formula  symmetry  theory  remark  formation energy [eV per atom]
SnGe3Se8  C2  rVV10  doubtful: it includes the strain energy of another functional's geometry  -0.19